Simulation summary

1. Sc2ZrCo3 (space group P4/mmm): DFT-PBEsol conventional cell volume (6 atoms) 89.75 Å³
2. In6N5P (space group P3m1): PET-MAD-S 1.6 (machine-learned potential) conventional cell volume 203.5 Å³, number of atoms in the cell 12, volume per atom 16.96 Å³
3. Hg2NpO4 (space group P-1): r2SCAN+rVV10 conventional cell volume (7 atoms) 115.5 Å³
4. GaS (space group C2/m): r2SCAN+rVV10 conventional cell volume (24 atoms) 522.2 Å³
5. Ba5Ga2Bi5 (space group C2/m): PET-OMAD-S (machine-learned potential) conventional cell volume (Z = 2) 866.7 Å³
6. Al3PAs2 (space group P6_3mc): DFT-PBEsol conventional cell volume 264.8 Å³, number of formula units Z 2
7. NbGaF3 (space group Pm-3m): PET-MAD-S 1.6 (machine-learned potential) conventional cell volume 77.23 Å³, number of atoms in the cell 5
8. ordered CdS0.25Te0.75 (space group Pmm2): Stillinger-Weber (force field) conventional cell volume (8 atoms) 251.6 Å³